NpBe2Si2 [P4/nmm] by r2SCAN → net magnetization 0.80 Bohr magnetons per atom
Br5Rb2Sb [I4mm, no. 107] by r2SCAN+rVV10 → me* (∥ ab) 0.90 mₑ, conduction-band effective mass along c 0.84 mₑ
ilmenite-type TiSnO3 [R-3], Al on Ti's site by r2SCAN+rVV10 with HSE06 band edges → acceptor level (0/−) above Ev 0.01 eV, acceptor level (0/−) below Ec 1.88 eV
BaIrRhP2 [I-4m2] by LDA → enthalpy of formation -0.99 eV atom⁻¹
N2SeZr2 [P63/mmc, no. 194] by derived from AMSET without the carriers' screening of phonons (r2SCAN's bands fitted to HSE06's, with spin-orbit coupling), and from the phonons' Boltzmann equation (r2SCAN) → ZT_max (p-type, T = 600 K, κph scaled from 300 K) 0.057
Ba2Cu5F14 [C2/c, no. 15] by r2SCAN → density-of-states mass of conduction electrons 17 mₑ, effective conduction band density of states (300 K) 1.7e+21 cm⁻³, energy of the next same-spin conduction band above the lowest conduction band 0.22 eV, hole effective mass mh* 37 mₑ, hole density-of-states effective mass 14 mₑ, effective density of states in the valence band at 300 K 1.3e+21 cm⁻³
ReSiZr [P-62m, no. 189] by r2SCAN → shear modulus of elasticity 139 GPa, Young modulus 345 GPa, Poisson's ratio σ 0.24, mass per unit volume 10.6 g/cm3, bulk modulus B 220 GPa, elastic anisotropy index Aᵁ 0.15
TiW(PO4)3 [R3c] by r2SCAN+U → P–O nearest-neighbor distance 1.51 Å, Ti–O nearest-neighbor distance 1.92 Å, W–O nearest-neighbor distance 1.94 Å